r²SCAN shifted to the HSE06 gap predicts that Li4GaSbO6 [C2] has a long-wavelength limit of the optical refractive index n∞ of 1.80, an electronic dielectric constant of 3.22, a refractive index at 589 nm of 1.82, a birefringence Δn at long wavelengths of 0.035, a birefringence at 589 nm of 0.036 and an Abbe value of 53.
r²SCAN+U shifted to the HSE06 gap gives FeTe3O7Br [P21/c] a long-wavelength limit of the optical refractive index n∞ of 2.11, an electronic dielectric constant of 4.44, a refractive index at 589 nm of 2.21, a birefringence Δn at long wavelengths of 0.137, a birefringence at 589 nm of 0.162 and an Abbe value of 14.